r2SCAN+rVV10 gives triclinic Ga7AlO12 [P-1, no. 2] a cell volume (40 atoms) of 410.0 Å³.